DFT results

At the r²SCAN level, Sr3BiO6 (R-3, No. 148) shows a heat capacity Cv at 50 K of 50 J/(mol K), a heat capacity Cv at 100 K of 115 J/(mol K), a heat capacity Cv at 200 K of 187 J/(mol K), a heat capacity Cv at 298 K of 216 J/(mol K), a heat capacity Cv at 600 K of 240 J/(mol K) and a heat capacity Cv at 1000 K of 246 J/(mol K). At the r²SCAN level, BaSr2GaO4F (I4/mcm, No. 140) shows a heat capacity Cv at 50 K of 41.4 J/(mol K), a heat capacity Cv at 100 K of 105.3 J/(mol K), a heat capacity Cv at 200 K of 166.5 J/(mol K), a heat capacity Cv at 298 K of 191.7 J/(mol K), a heat capacity Cv at 600 K of 215.1 J/(mol K) and a heat capacity Cv at 1000 K of 220.5 J/(mol K). According to r²SCAN, monoclinic 6H-perovskite Ba3CaIr2O9 has a heat capacity Cv at 50 K of 82 J/(mol K), a heat capacity Cv at 100 K of 162 J/(mol K), a heat capacity Cv at 200 K of 260 J/(mol K), a heat capacity Cv at 298 K of 308 J/(mol K), a heat capacity Cv at 600 K of 354 J/(mol K) and a heat capacity Cv at 1000 K of 366 J/(mol K). According to r²SCAN, SrCuSbOSe2 (P21/m, No. 11) has a heat capacity Cv at 50 K of 58.8 J/(mol K), a heat capacity Cv at 100 K of 102.6 J/(mol K), a heat capacity Cv at 200 K of 130.2 J/(mol K), a heat capacity Cv at 298 K of 139.2 J/(mol K), a heat capacity Cv at 600 K of 147.0 J/(mol K) and a heat capacity Cv at 1000 K of 148.8 J/(mol K). At the r²SCAN level, SrZnAs2O7 (P21/c, No. 14) shows a heat capacity Cv at 50 K of 41 J/(mol K), a heat capacity Cv at 100 K of 98 J/(mol K), a heat capacity Cv at 200 K of 166 J/(mol K), a heat capacity Cv at 298 K of 204 J/(mol K), a heat capacity Cv at 600 K of 250 J/(mol K) and a heat capacity Cv at 1000 K of 264 J/(mol K). At the r²SCAN level, RaZnAsF (P4/nmm) shows a heat capacity Cv at 50 K of 38.8 J/(mol K), a heat capacity Cv at 100 K of 71.2 J/(mol K), a heat capacity Cv at 200 K of 90.4 J/(mol K), a heat capacity Cv at 298 K of 95.2 J/(mol K), a heat capacity Cv at 600 K of 98.8 J/(mol K) and a heat capacity Cv at 1000 K of 99.2 J/(mol K). At the r²SCAN+rVV10 level, ScI3 (R-3, No. 148) shows a heat capacity Cv at 50 K of 54.0 J/(mol K), a heat capacity Cv at 100 K of 79.6 J/(mol K), a heat capacity Cv at 200 K of 93.6 J/(mol K), a heat capacity Cv at 298 K of 96.8 J/(mol K), a heat capacity Cv at 600 K of 99.2 J/(mol K) and a heat capacity Cv at 1000 K of 99.6 J/(mol K). According to r²SCAN, Ti3Ni4Bi4 (I-42m, No. 121) has a heat capacity Cv at 50 K of 77 J/(mol K), a heat capacity Cv at 100 K of 169 J/(mol K), a heat capacity Cv at 200 K of 239 J/(mol K), a heat capacity Cv at 298 K of 257 J/(mol K), a heat capacity Cv at 600 K of 270 J/(mol K) and a heat capacity Cv at 1000 K of 273 J/(mol K). According to r²SCAN+U, SrNi2TeO6 (R3, No. 146) has a heat capacity Cv at 50 K of 28 J/(mol K), a heat capacity Cv at 100 K of 81 J/(mol K), a heat capacity Cv at 200 K of 155 J/(mol K), a heat capacity Cv at 298 K of 194 J/(mol K), a heat capacity Cv at 600 K of 232 J/(mol K) and a heat capacity Cv at 1000 K of 243 J/(mol K). According to r²SCAN, CaVOSe2 (C2/m, No. 12) has a heat capacity Cv at 50 K of 30.0 J/(mol K), a heat capacity Cv at 100 K of 70.0 J/(mol K), a heat capacity Cv at 200 K of 101.5 J/(mol K), a heat capacity Cv at 298 K of 112.0 J/(mol K), a heat capacity Cv at 600 K of 121.0 J/(mol K) and a heat capacity Cv at 1000 K of 123.5 J/(mol K). At the r²SCAN+rVV10 level, Cu3(SeO3)2Br2 (C2/m, No. 12) shows a heat capacity Cv at 50 K of 78 J/(mol K), a heat capacity Cv at 100 K of 147 J/(mol K), a heat capacity Cv at 200 K of 221 J/(mol K), a heat capacity Cv at 298 K of 260 J/(mol K), a heat capacity Cv at 600 K of 303 J/(mol K) and a heat capacity Cv at 1000 K of 316 J/(mol K). At the r²SCAN level, Pb2YSbO6 (C2/c, No. 15) shows a heat capacity Cv at 50 K of 56 J/(mol K), a heat capacity Cv at 100 K of 110 J/(mol K), a heat capacity Cv at 200 K of 175 J/(mol K), a heat capacity Cv at 298 K of 206 J/(mol K), a heat capacity Cv at 600 K of 236 J/(mol K) and a heat capacity Cv at 1000 K of 244 J/(mol K).